DFT results

[BEEF-vdW] In3AlAs4 in Pm: volume of the conventional unit cell = 227.6 Å³, number of formula units Z = 1
[BEEF-vdW] WMo2SiN2 in P4mm: cell volume V = 71.98 Å³, number of formula units Z = 1
[PBE] bcc indium: unit-cell volume (2 atoms) = 54.67 Å³
[PBEsol] MnReSb8 in P1: cell volume V = 256.0 Å³, number of atoms in the cell = 10